First-principles data

Crystal & Symmetry & Theory & Volume of the unit cell [Å³] & Number of atoms in the cell \\
\hline
CdPbS$_2$Se$_2$Sn$_2$ & C2/m, No. 12 & r2SCAN meta-GGA & 411.9 & 16 \\